Calculated properties

| Compound | Symmetry | Functional | Result |
|---|---|---|---|
| Sc2MgCBi | P4/mmm | r²SCAN | plasma frequency 3.23 eV; rms Fermi velocity 4.48 ×10⁵ m/s; resistivity times mean free path 21.4 ×10⁻¹⁶ Ω m²; lowest plasma frequency 3.06 eV; highest plasma frequency 3.55 eV; resistivity times mean free path along best axis 19.2 ×10⁻¹⁶ Ω m² |
| AuPt3Sr2Si4 | P-4m2 | r²SCAN | plasma frequency 4.69 eV; rms Fermi velocity 6.39 ×10⁵ m/s; resistivity times mean free path 15.0 ×10⁻¹⁶ Ω m²; lowest plasma frequency 2.24 eV; highest plasma frequency 5.52 eV; resistivity times mean free path along best axis 10.9 ×10⁻¹⁶ Ω m² |
| Au2RhMg4 | R-3m | r²SCAN | plasma frequency 5.31 eV; rms Fermi velocity 7.36 ×10⁵ m/s; resistivity times mean free path 13.3 ×10⁻¹⁶ Ω m²; lowest plasma frequency 4.53 eV; highest plasma frequency 5.66 eV; resistivity times mean free path along best axis 11.9 ×10⁻¹⁶ Ω m² |
| Pd7MgSb2As2 | I4/mmm | r²SCAN | plasma frequency 4.21 eV; rms Fermi velocity 5.54 ×10⁵ m/s; resistivity times mean free path 17.0 ×10⁻¹⁶ Ω m²; lowest plasma frequency 3.29 eV; highest plasma frequency 4.59 eV; resistivity times mean free path along best axis 14.6 ×10⁻¹⁶ Ω m² |
| RuNb6Ta | I4/mmm | r²SCAN | plasma frequency 6.05 eV; rms Fermi velocity 5.48 ×10⁵ m/s; resistivity times mean free path 7.99 ×10⁻¹⁶ Ω m²; lowest plasma frequency 4.69 eV; highest plasma frequency 6.62 eV; resistivity times mean free path along best axis 6.71 ×10⁻¹⁶ Ω m² |
| HgMnSe2 | R-3m | r²SCAN+rVV10 | plasma frequency 1.39 eV; rms Fermi velocity 3.12 ×10⁵ m/s; resistivity times mean free path 90.6 ×10⁻¹⁶ Ω m²; lowest plasma frequency 1.29 eV; highest plasma frequency 1.58 eV; resistivity times mean free path along best axis 81.5 ×10⁻¹⁶ Ω m² |
| GaMg14Si | P-6m2 | r²SCAN | plasma frequency 5.09 eV; rms Fermi velocity 7.33 ×10⁵ m/s; resistivity times mean free path 14.6 ×10⁻¹⁶ Ω m²; lowest plasma frequency 4.97 eV; highest plasma frequency 5.33 eV; resistivity times mean free path along best axis 13.6 ×10⁻¹⁶ Ω m² |
| Zn12Cu5Zr2 | R-3m | r²SCAN | plasma frequency 3.40 eV; rms Fermi velocity 4.10 ×10⁵ m/s; resistivity times mean free path 19.6 ×10⁻¹⁶ Ω m²; lowest plasma frequency 3.20 eV; highest plasma frequency 3.76 eV; resistivity times mean free path along best axis 16.3 ×10⁻¹⁶ Ω m² |
| BiSnPt2 | Pmmn | r²SCAN | plasma frequency 5.29 eV; rms Fermi velocity 7.29 ×10⁵ m/s; resistivity times mean free path 14.0 ×10⁻¹⁶ Ω m²; lowest plasma frequency 4.81 eV; highest plasma frequency 5.59 eV; resistivity times mean free path along best axis 12.3 ×10⁻¹⁶ Ω m² |
| Zr4IrZn | I422 | r²SCAN | plasma frequency 2.56 eV; rms Fermi velocity 2.33 ×10⁵ m/s; resistivity times mean free path 19.0 ×10⁻¹⁶ Ω m²; lowest plasma frequency 2.12 eV; highest plasma frequency 3.27 eV; resistivity times mean free path along best axis 12.3 ×10⁻¹⁶ Ω m² |
| GaRh4MgSc2 | P4/mmm | r²SCAN | plasma frequency 4.47 eV; rms Fermi velocity 6.16 ×10⁵ m/s; resistivity times mean free path 16.0 ×10⁻¹⁶ Ω m²; lowest plasma frequency 4.47 eV; highest plasma frequency 4.48 eV; resistivity times mean free path along best axis 16.0 ×10⁻¹⁶ Ω m² |
| NiZr3P2 | Pnma | r²SCAN | plasma frequency 2.71 eV; rms Fermi velocity 2.95 ×10⁵ m/s; resistivity times mean free path 21.2 ×10⁻¹⁶ Ω m²; lowest plasma frequency 1.84 eV; highest plasma frequency 3.43 eV; resistivity times mean free path along best axis 13.6 ×10⁻¹⁶ Ω m² |
| C10H4AgN2S8 | Pnnm | r²SCAN+rVV10 | plasma frequency 0.81 eV; rms Fermi velocity 2.28 ×10⁵ m/s; resistivity times mean free path 169 ×10⁻¹⁶ Ω m²; lowest plasma frequency 0.12 eV; highest plasma frequency 1.38 eV; resistivity times mean free path along best axis 58.6 ×10⁻¹⁶ Ω m² |
| Ir2NbTiCa | I-4m2 | r²SCAN | plasma frequency 3.36 eV; rms Fermi velocity 3.93 ×10⁵ m/s; resistivity times mean free path 18.0 ×10⁻¹⁶ Ω m²; lowest plasma frequency 3.29 eV; highest plasma frequency 3.51 eV; resistivity times mean free path along best axis 15.6 ×10⁻¹⁶ Ω m² |
| Bi3Sr | C2/m | r²SCAN+rVV10 | plasma frequency 2.98 eV; rms Fermi velocity 6.97 ×10⁵ m/s; resistivity times mean free path 41.7 ×10⁻¹⁶ Ω m²; lowest plasma frequency 1.75 eV; highest plasma frequency 3.61 eV; resistivity times mean free path along best axis 29.9 ×10⁻¹⁶ Ω m² |
| Nb4Rh5Zn | P4/mmm | r²SCAN | plasma frequency 6.24 eV; rms Fermi velocity 5.44 ×10⁵ m/s; resistivity times mean free path 7.26 ×10⁻¹⁶ Ω m²; lowest plasma frequency 5.43 eV; highest plasma frequency 6.60 eV; resistivity times mean free path along best axis 6.39 ×10⁻¹⁶ Ω m² |
| Rh6Cr5Si | Immm | r²SCAN | plasma frequency 2.67 eV; rms Fermi velocity 2.33 ×10⁵ m/s; resistivity times mean free path 17.4 ×10⁻¹⁶ Ω m²; lowest plasma frequency 1.84 eV; highest plasma frequency 3.12 eV; resistivity times mean free path along best axis 13.2 ×10⁻¹⁶ Ω m² |
| GaRuMo6 | Pm-3 | r²SCAN | plasma frequency 3.52 eV; rms Fermi velocity 2.60 ×10⁵ m/s; resistivity times mean free path 11.9 ×10⁻¹⁶ Ω m²; spin polarisation of current 6 % |
| Pd10LaBa | Pmmm | r²SCAN | plasma frequency 3.76 eV; rms Fermi velocity 3.33 ×10⁵ m/s; resistivity times mean free path 12.6 ×10⁻¹⁶ Ω m²; lowest plasma frequency 2.89 eV; highest plasma frequency 4.65 eV; resistivity times mean free path along best axis 7.88 ×10⁻¹⁶ Ω m² |
| ZrPdSi3 | P2/m | r²SCAN | plasma frequency 3.22 eV; rms Fermi velocity 5.42 ×10⁵ m/s; resistivity times mean free path 27.2 ×10⁻¹⁶ Ω m²; lowest plasma frequency 2.38 eV; highest plasma frequency 3.70 eV; resistivity times mean free path along best axis 21.3 ×10⁻¹⁶ Ω m² |
| AlAg3Ca2 | Fmmm | r²SCAN | plasma frequency 4.62 eV; rms Fermi velocity 5.16 ×10⁵ m/s; resistivity times mean free path 14.9 ×10⁻¹⁶ Ω m²; lowest plasma frequency 4.36 eV; highest plasma frequency 4.79 eV; resistivity times mean free path along best axis 13.6 ×10⁻¹⁶ Ω m² |